With AMSET (on r2SCAN's bands), we obtain for chalcopyrite magnesium germanium arsenide (light: sun, lifetime: 1, gap: HSE06, bands: semilocal) an electron mobility (μ<sub>e</sub>) of the cell's absorber of 2227.5 cm² V⁻¹ s⁻¹ and a hole mobility (μ<sub>h</sub>) of the cell's absorber of 381.0 cm² V⁻¹ s⁻¹.
Calculations on Nd<sub>4</sub>O<sub>4</sub>Se<sub>3</sub> in Amm2, orthorhombic with r2SCAN + spin-orbit coupling yield an undoped Seebeck coefficient at 900 K in the density-of-states scattering model of -780 μV/K.
With r2SCAN meta-GGA, we obtain for BaMgRhGa2 in P4/mmm an average Bader volume per Ba atom of 29.2 Å^3, an average Bader volume per Mg atom of 9.6 Å^3, an average Bader volume per Rh atom of 31.6 Å^3 and an average Bader volume per Ga atom of 23.6 Å^3.
Calculations on NaLi<sub>2</sub>AuI<sub>4</sub> in I-42m, tetragonal (on the lattice of NaLi2AgI4) with HSE06 hybrid DFT yield a calculated electronic band gap of 3.46 eV.
Calculations on Na4BaAs2 in R-3m with PET-OMat-S+D3(BJ) (machine-learned potential) yield an atomic volume of 26.1 Å3/atom.
Calculations on C<sub>6</sub>H<sub>12</sub>CoN<sub>8</sub>O<sub>8</sub> in P-1, triclinic with r2SCAN+rVV10 yield a magnetization M of 0.00 μB/atom.
Calculations on 413 MAX phase AlTi<sub>4</sub>N<sub>3</sub> with r2SCAN meta-GGA yield a sum of the elastic compliance constants s<sub>11</sub> and s<sub>12</sub> at 0 K of 2.15 1/TPa, an elastic compliance constant s<sub>13</sub> at T = 0 K of -0.60 1/TPa and an elastic compliance constant s<sub>33</sub> at T = 0 K of 2.96 1/TPa.
With PET-OMAD-S (machine-learned potential), we obtain for Cs<sub>2</sub>Hg<sub>3</sub>Ge<sub>2</sub>S<sub>8</sub> in P-1, triclinic a formation enthalpy of -0.58 eV/atom.